Computed values

When monoclinic V$_2$Au$_3$P$_3$ (space group C2/m) is calculated with r²SCAN+rVV10 (remark: the magnetic order is undecided), the largest atomic moment is 1.10 μB, the magnetisation is 0.02 T, the size of the spin polarisation at Fermi level is 8 % and the lead of parallel spins over the best other order is 0.0 meV per magnetic atom. We ran r²SCAN on orthorhombic Ta$_2$VNi$_6$Ga$_3$ (space group Cmcm) and found that its largest atomic moment is 1.46 μB, its magnetisation is 0.00 T, its size of the spin polarisation at Fermi level is 0.00 % and its lead of parallel spins over the best other order is -42 meV per magnetic atom. When Ta2RuAu (space group Fm-3m) is calculated with r²SCAN (remark: the magnetic order is undecided), the largest atomic moment is 0.75 μB, the magnetisation is 0.00 T, the size of the spin polarisation at Fermi level is 0.00 % and the lead of parallel spins over the best other order is -1 meV per magnetic atom. We ran r²SCAN on monoclinic Fe$_4$AlGeO$_8$ (space group Cm) and found that its largest atomic moment is 3.65 μB, its magnetisation is 0.00 T and its lead of parallel spins over the best other order is -5 meV per magnetic atom. We ran r²SCAN on TlYbZnCl7 (space group P-1) and found that its largest atomic moment is 0.86 μB, its magnetisation is 0.00 T and its lead of parallel spins over the best other order is -2 meV per magnetic atom. We ran r²SCAN on hexagonal Mn$_2$CoPo$_3$ (space group P6$_3$/mcm) and found that its largest atomic moment is 4.34 μB, its magnetisation is 0.00 T, its size of the spin polarisation at Fermi level is 0.00 % and its lead of parallel spins over the best other order is -65 meV per magnetic atom. We ran r²SCAN+rVV10 on cubic FePdAl$_2$ (space group Fm$\bar{3}$m) and found that its largest atomic moment is 1.87 μB, its magnetisation is 0.00 T, its size of the spin polarisation at Fermi level is 0.00 % and its lead of parallel spins over the best other order is -113 meV per magnetic atom. We ran r²SCAN+rVV10 on monoclinic Sn$_2$NbSiS$_6$ (space group P2$_1$) and found that its largest atomic moment is 0.34 μB, its magnetisation is 0.00 T, its size of the spin polarisation at Fermi level is 0.00 % and its lead of parallel spins over the best other order is -19 meV per magnetic atom. We ran r²SCAN+U on Cu2FeF6 (space group P21/c) and found that its largest atomic moment is 3.45 μB, its magnetisation is 0.00 T and its lead of parallel spins over the best other order is -15 meV per magnetic atom. We ran r²SCAN on rhombohedral FeF3 (space group R-3c) and found that its largest atomic moment is 3.99 μB, its magnetisation is 0.00 T and its lead of parallel spins over the best other order is -188 meV per magnetic atom. In experiments on it, the ordered moment is 4.45 μB (rhombohedral, for Fe, neutron diffraction) and the saturation magnetisation is 0.004 T (300 K). When orthorhombic TiFeP (space group Pnma) is calculated with r²SCAN, the largest atomic moment is 2.06 μB, the magnetisation is 0.00 T, the size of the spin polarisation at Fermi level is 0.00 % and the lead of parallel spins over the best other order is -53 meV per magnetic atom. When tetragonal MnInAsO$_5$ (space group P4/nmm) is calculated with r²SCAN+U+rVV10, the largest atomic moment is 3.99 μB, the magnetisation is 0.00 T and the lead of parallel spins over the best other order is -17 meV per magnetic atom. We ran r²SCAN on Nd2ScSi2 (space group P4/mbm) (remark: 4f moments left out) and found that its largest atomic moment is 0.15 μB, its magnetisation is 0.04 T, its size of the spin polarisation at Fermi level is 13 % and its lead of parallel spins over the best other order is 5 meV per magnetic atom. When rhombohedral NiTaN$_2$ (space group R$\bar{3}$m) is calculated with r²SCAN, the largest atomic moment is 0.93 μB and the size of the spin polarisation at Fermi level is 98 %. We ran r²SCAN on tetragonal YFe$_2$Al$_2$B (space group P4/mmm) and found that its largest atomic moment is 1.80 μB, its magnetisation is 0.00 T, its size of the spin polarisation at Fermi level is 0.00 % and its lead of parallel spins over the best other order is -59 meV per magnetic atom. When triclinic Co$_3$RuB$_5$ (space group P$\bar{1}$) is calculated with r²SCAN (remark: the magnetic order is undecided), the largest atomic moment is 0.66 μB, the magnetisation is 0.00 T, the size of the spin polarisation at Fermi level is 22 % and the lead of parallel spins over the best other order is -16 meV per magnetic atom.